Crystal; Symmetry; Theory; Result
TaNb2MoS8; P-6m2; r2SCAN+D3(BJ); "cell volume V 228.8 Å³; number of formula units Z 1; volume per atom 19.07 Å³"
CaAuBi; P4/nmm; DFT-r2SCAN; "volume of the conventional unit cell (6 atoms) 163.8 Å³; volume per atom 27.31 Å³"